Task: estimate the r²SCAN result for beta-La₂O₆W(1 0 0) (terminated by half a layer of La₄O₂, with 4 O beneath).
Answer: γ_surf 0.9 J/m²

Q: What does r²SCAN give for Hf₃MgN(0 1 0) [Cmcm]?
A: The γ_surf is 1.4 J/m².

Q: What does PBEsol give for the (110) surface of Pb2Ti3O8 [C2/m] (16.0 Å film)?
A: The γ_surf is 0.6 J/m².

Task: estimate the r2SCAN+rVV10 result for Cd₃SSe₂(112̄0) [P3m1].
Answer: γ_surf 0.5 J/m²

Q: What does r²SCAN give for the (10-14) surface of LiScS2 [R-3m] (ending in LiScS2 over LiScS2)?
A: The γ_surf is 0.5 J/m².

Task: estimate the r²SCAN result for Ba₂Ga₁₀Pd(1 0 0) [I4/mmm] (Ba2Ga10Pd-terminated, with Ba2Ga10Pd beneath).
Answer: γ_surf 0.8 J/m²

Task: estimate the r²SCAN result for Al₉Cu₂Sr(1 0 1) [I4₁/amd].
Answer: γ_surf 0.8 J/m²

Q: What does r²SCAN give for InLuO₃(1 1 1) [Ibca]?
A: The γ_surf is 1.1 J/m².

Q: What does r²SCAN give for NaO₃RbTi(1 0 1̄) [C2/c] (O-terminated, with RbNaTiO beneath)?
A: The γ_surf is 0.7 J/m².

Task: estimate the r²SCAN result for Al₈CaNi₂(1 0 0) [Pbam] (Al-terminated, with CaNiAl₃ beneath).
Answer: γ_surf 1.2 J/m²

Q: What does r2SCAN+D3(BJ)-ATM give for RbScTe₂(112̄0) [R3̄m] (6.4 Å slab)?
A: The γ_surf is 0.5 J/m².

Q: What does r²SCAN give for C₂NbTa(101̄0) [P6₃/mmc]?
A: The γ_surf is 2.2 J/m².

Task: estimate the r²SCAN result for Ba₂Ca₃H₁₂Rb₂(112̄0) [R3̄].
Answer: γ_surf 0.5 J/m²

Q: What does r²SCAN give for the (110) surface of MnMoN [Pmn21]?
A: The γ_surf is 1.8 J/m².

Task: estimate the r²SCAN result for AlCuRh₂(1 1 0) [Fm3̄m] (8.3 Å slab).
Answer: γ_surf 2.1 J/m²

Task: estimate the r²SCAN result for BaGe₂Ru₃(202̄1) [P6/mmm].
Answer: γ_surf 1.3 J/m²

Q: What does TM give for Br₄Cl₂K₂Nb(0 0 1) [C2/m] (11.8 Å slab) (remark: doubtful: it includes the strain energy of another functional's geometry)?
A: The γ_surf is 0.1 J/m².

Task: estimate the r²SCAN result for CsCl-type AgMg(2 1 0).
Answer: γ_surf 1.1 J/m²

Q: What does r²SCAN give for Be₄Ga₂Ge₃N₁₀Si(0 5 1) [C2] (remark: may be polar)?
A: The γ_surf is 2.3 J/m².

Q: What does r²SCAN give for Bi₄Br₆Ca₁₂I₃K₃Se₃(3 1 0) [Pm3̄n] (remark: perhaps lowered by a distortion)?
A: The γ_surf is 0.4 J/m².

Task: estimate the MACE-MPA-0 (machine-learned potential) result for the (100) surface of Cs3TaO4 [I-42m] (9.2 Å film).
Answer: γ_surf 0.4 J/m²

Task: estimate the EAM (force field) result for AlNi₃(1 0 0) [Pmmn] (6.1 Å slab).
Answer: γ_surf 1.5 J/m²

Q: What does LDA give for Cr₄Mo₅(2 1 0) [I4/mmm] (spin-unpolarized)?
A: The γ_surf is 3.6 J/m².

Task: estimate the r²SCAN result for AgGaMg₂S₄(1 1 0) [I4̄2m].
Answer: γ_surf 0.6 J/m²